Within r²SCAN, MgZn2CrN4 (Pmn21) is found to have a hole Frohlich coupling of 1.00, a hole polaron binding of 74 meV, a hole polaron mass of 1.4 m_e and a mean longitudinal polar phonon of 72 meV.
CaV2O6 (C2/m) was studied in r²SCAN, where its hole Frohlich coupling equals 5.39, its hole polaron binding equals 405 meV and its mean longitudinal polar phonon equals 70 meV.
Sr5OS4 (I4) was studied in r2SCAN+rVV10 and r2SCAN, where its hole Frohlich coupling equals 3.16, its hole polaron binding equals 117 meV, its hole polaron mass equals 2.2 m_e and its mean longitudinal polar phonon equals 35 meV.
Within r²SCAN, Ca3SnF2 (Cmcm) is found to have a hole Frohlich coupling of 2.18, a hole polaron binding of 60 meV and a mean longitudinal polar phonon of 26 meV.
Within r²SCAN, CaIr2P2 (P3221) is found to have a hole Frohlich coupling of 0.233, a hole polaron binding of 6.8 meV, a hole polaron mass of 0.73 m_e and a mean longitudinal polar phonon of 29 meV.
Al2SnTe (I-42d) was studied in r2SCAN+rVV10 and r2SCAN, where its hole Frohlich coupling equals 0.232, its hole polaron binding equals 7.4 meV and its mean longitudinal polar phonon equals 32 meV.
Within r2SCAN+rVV10 and r2SCAN, SrCa8Sb6 (R-3) is found to have a hole Frohlich coupling of 1.12, a hole polaron binding of 26 meV, a hole polaron mass of 0.59 m_e and a mean longitudinal polar phonon of 23 meV.
Within r²SCAN, Mg5SeS4 (I4/mmm) is found to have a hole Frohlich coupling of 2.48, a hole polaron binding of 120 meV and a mean longitudinal polar phonon of 47 meV.
Within r²SCAN, NaBaPdH3 (P63/mmc) is found to have a hole Frohlich coupling of 2.11, a hole polaron binding of 80 meV, a hole polaron mass of 1.3 m_e and a mean longitudinal polar phonon of 37 meV.
Within r2SCAN+rVV10 and r2SCAN, RbBa4Sb3O (I4/mcm) is found to have a hole Frohlich coupling of 1.95, a hole polaron binding of 38 meV and a hole polaron mass of 1.2 m_e.
Ba2GeS3F2 (Pnma) was studied in r²SCAN, where its hole Frohlich coupling equals 4.00, its hole polaron binding equals 139 meV and its mean longitudinal polar phonon equals 33 meV.
Within r²SCAN, Lu2TiO5 (Pnma) is found to have a hole Frohlich coupling of 4.32, a hole polaron binding of 331 meV and a mean longitudinal polar phonon of 72 meV.